With GGA-PBEsol, we obtain for CuYSn (P63mc) a unit cell volume of 124.8 Å³ and a number of formula units Z of 2.

Calculations on Sr2GeO4 (Ama2) with GGA-PBEsol yield a volume of the unit cell of 430.3 Å³ and a number of formula units Z of 4.

With r2SCAN+rVV10, we obtain for Sn(SCN)$_{2}$ (#2) a unit-cell volume (Z = 2) of 272.9 Å³ and a volume per atom of 19.49 Å³.

With HSEsol, we obtain for LaPdGa$_{2}$Si (#44) a cell volume (10 atoms) of 184.4 Å³ and a volume per atom of 18.44 Å³.

With rVV10, we obtain for PbHgSeTe (P-6m2) a volume of the unit cell of 311.7 Å³ and a number of formula units Z of 2.

Calculations on Zn$_{3}$TeSe$_{2}$ (#44) with r2SCAN+rVV10 yield a cell volume V (Z = 2) of 290.8 Å³.

With r²SCAN, we obtain for Ba$_{2}$NiSnO$_{6}$ (#225) a cell volume (40 atoms) of 514.4 Å³.

Calculations on Sr$_{2}$YTaO$_{6}$ (#87) with HSE yield a unit cell volume of 282.0 Å³ and a number of atoms in the cell of 20.

Calculations on Rb2CdGe (Cmcm) with GGA-PBEsol yield a volume of the conventional unit cell of 577.2 Å³, a number of formula units Z of 4 and a volume per atom of 36.08 Å³.

With r²SCAN, we obtain for PdHgIn$_{4}$ (#227) a volume of the conventional unit cell (Z = 16) of 2334 Å³.

Calculations on Cs$_{2}$NaGdCl$_{6}$ (#225) with GGA-PBE yield a volume of the unit cell of 1315 Å³ and a number of atoms in the cell of 40.

Calculations on CdHgSeTe (#160) with Stillinger-Weber (force field) yield a volume of the unit cell (hexagonal axes) of 368.0 Å³ and a number of formula units Z of 3.

Calculations on Sm$_{2}$ZnNiO$_{6}$ (#14) with r²SCAN yield a volume of the conventional unit cell of 222.6 Å³, a number of formula units Z of 2 and a volume per atom of 11.13 Å³.

Calculations on MgHF (#31) with CHGNet 0.3.0 (machine-learned potential) yield a unit-cell volume (Z = 2) of 66.92 Å³.

With BEEF-vdW, we obtain for InSBr (#31) a cell volume (Z = 2) of 199.4 Å³.

With GGA-PBE, we obtain for HfTi2NbSi4 (Pmmm) a unit cell volume (8 atoms) of 126.1 Å³.

Calculations on warwickite-type MgGaO(BO$_{3}$) with r2SCAN+rVV10 yield a volume of the unit cell (28 atoms) of 260.4 Å³.

With TPSS, we obtain for Sc6SiGeC2 (Fm-3m) a unit-cell volume of 694.8 Å³ and a number of formula units Z of 4.

With r2SCAN+D3(BJ), we obtain for AuAlSeS (#28) a unit cell volume (Z = 2) of 189.4 Å³.

With PET-MAD-S 1.6 (machine-learned potential), we obtain for Ag$_{2}$SnSeTe$_{2}$ (#36) a cell volume (Z = 4) of 760.0 Å³.

Calculations on LiCu$_{2}$NbS$_{4}$ (#111) with r²SCAN yield a conventional cell volume (8 atoms) of 181.9 Å³ and a volume per atom of 22.74 Å³.

Calculations on ZrVF$_{6}$ (#225) with LDA yield a unit cell volume of 507.1 Å³ and a number of formula units Z of 4.

Calculations on LiLuSi2N4 (P21) with r²SCAN yield a cell volume V (16 atoms) of 177.0 Å³.

With SCAN, we obtain for SrNbAsO$_{6}$ (#149) a unit-cell volume of 122.8 Å³ and a number of formula units Z of 1.

Calculations on CsK2RbN2O16Br2 (C222) with MACE-MPA-0 (machine-learned potential) yield a volume of the unit cell of 896.3 Å³, a number of atoms in the cell of 48 and a volume per atom of 18.67 Å³.

With SCAN, we obtain for KNbO$_{3}$ (#99) a unit cell volume of 64.31 Å³ and a number of atoms in the cell of 5.

With r²SCAN, we obtain for SrCo$_{2}$AsN (#63) a unit cell volume (20 atoms) of 296.0 Å³.

With GGA-PBEsol, we obtain for ZrTiCr$_{2}$N$_{4}$ (#10) a conventional cell volume of 75.91 Å³ and a number of formula units Z of 1.

With r2SCAN+rVV10, we obtain for PbYCl$_{5}$ (#14) a unit cell volume of 744.5 Å³ and a number of formula units Z of 4.

Calculations on Na$_{2}$NiO$_{2}$ (#71) with MACE-MPA-0 (machine-learned potential) yield a cell volume V of 134.3 Å³ and a number of formula units Z of 2.

Calculations on Co3RhSi8 (Pm-3m) with MS-B86bl yield a conventional cell volume (12 atoms) of 157.9 Å³.

Calculations on RbNaGa2Si2 (P4mm) with r²SCAN yield a unit-cell volume of 151.1 Å³ and a number of atoms in the cell of 6.